Q: What does DFT-r2SCAN give for the lanthanum scandium cobalt boride LaScCo₄B₄ in P4/mmm?
A: The E_above_hull is 4 meV/atom, the cohesive energy per atom is 5.66 eV/atom, the Fermi-level density of states is 0.30 per eV per atom, the bare electronic specific heat coefficient γ is 7.1 mJ/(mol K²) and the volumetric mass density is 6.62 g cm⁻³.

Task: estimate the DFT-r2SCAN result for the copper iridium oxide CuIr₂O₆ in P4₂/mnm.
Answer: E_above_hull 0.0 meV/atom, cohesive energy per atom 4.75 eV/atom, Fermi-level density of states 0.47 per eV per atom, bare electronic specific heat coefficient γ 9.99 mJ/(mol K²), volumetric mass density 9.70 g cm⁻³ and E_form (SOC) -0.864 eV/atom